With r2SCAN, we obtain for CaSc2Au4Zn (R-3m) a volume per atom of 19.8 Å³/atom.
With r2SCAN+rVV10, we obtain for R-3c Al2O3(01-12) on Fm-3m PbTe(111), fit 2 a work per unit area to separate the interface into two free surfaces of 0.425 J m-2, a shortest interatomic distance across the interface of 2.59 Å and an interface dipole potential step ΔV of 0.234 eV.
With HSE06, we obtain for Cs2Na(CO3)2 (R-3m) a calculated band-gap energy of 0.00 eV.
Calculations on HfZrRuZn (I4/mmm) with PET-MAD-S 1.6 (machine-learned potential) yield an E_f of -0.46 eV atom⁻¹.
Calculations on type-IX clathrate Ba6Ge25 with HSEsol yield an E_f of -0.31 eV atom⁻¹.
Calculations on the complex formed by an Y atom occupying an Al lattice site and a Li atom occupying an Al lattice site (Y_Al–Li_Al) in aluminum nitride (AlN) with HSE06 (remark: the host may rearrange around Li_Al–Y_Al(+2)) yield a pairing energy (> 0 is attractive) for EF at the VBM of 0.92 eV.
Calculations on SrDy2O4 (Pnma) with r2SCAN yield a max. phonon frequency of 625 cm-1, a frequency of the uppermost LO branch as q → 0 of 625 cm-1, a phonon band centre of 277 cm-1, a ΘD from the first moment of the phonon DOS of 531 K, a largest phonon band gap of 38 cm-1 and a zero-point energy (ZPE) of 51.5 meV atom⁻¹.
Calculations on the (110) facet of CaZn2Al2 (P4/nmm) (8.3 Å film) with HSE06 yield a calculated band-gap energy of 0.00 eV.
Calculations on Ba3Pt7Ag2 (R-3m) with r2SCAN yield a NN Pt–Ag separation of 2.78 Å, a shortest Pt–Pt distance of 2.80 Å, a NN Ba–Pt separation of 3.21 Å and a NN Ba–Ag separation of 3.24 Å.
Calculations on a N atom occupying an O lattice site (N_O) in niobium dioxide (NbO2) (I41/a) (site 16f at 0.11 0.39 0.49, in the growth that favours it most) with r2SCAN with HSE06 band edges (remark: further charges may be stable) yield a formation energy at the VBM for charge state -1 of 1.78 eV.
With r2SCAN+rVV10, we obtain for GeTe(100) (Fm-3m) on top of CaHCl(001) (P4/nmm) a work per unit area to separate the interface into two free surfaces of 0.23 J m-2, a shortest interatomic distance across the interface of 3.57 Å and an interface dipole potential step ΔV of 0.09 eV.
Calculations on Sr3Sc(BO3)3 (R-3) with r2SCAN yield a vibrational Helmholtz free energy at 50 K of 88 meV atom⁻¹, a vibrational Helmholtz free energy at 100 K of 87 meV atom⁻¹, a vibrational Helmholtz free energy at 200 K of 78 meV atom⁻¹, a vibrational Helmholtz free energy at 298 K of 62 meV atom⁻¹, a vibrational Helmholtz free energy at 600 K of -18 meV atom⁻¹ and a vibrational Helmholtz free energy at 1000 K of -175 meV atom⁻¹.
With HSEsol, we obtain for the (110) facet of Y4ZnAl3 (P4/mmm) (12.4 Å film) an average DOS within approximately ±0.2 eV of the Fermi level of 0.448 states/eV per atom.
With PBEsol, we obtain for Sr3SeTe2 (C2/m) a volume per atom of 33.8 Å³/atom.
Calculations on TlSrF3 (R3c) with r2SCAN shifted to the HSE06 gap yield an energy at which direct absorption first reaches 1 per micrometre of 5.64 eV, a calculated onset energy in excess of the band gap Eg of 0.14 eV, an energy at which direct absorption first reaches 10 per micrometre of 5.74 eV, an optical absorption coefficient for vertical transitions at a wavelength of 589 nm of 0.00 per μm and an ideal PCE at 0.5 μm absorber thickness (direct transitions only) of 0.0 %.
Calculations on La3Cu2Si3 (Cmcm) with r2SCAN yield a color coordinate L* of 74, a color coordinate a* of 2, a yellowness (b*) of 4 and a CIELAB chroma C* of 5.